formula  space group  functional  N(EF) [per eV per atom]
monoclinic Lu2Os2Si2C  C2/m, #12  DFT (r2SCAN)  0.27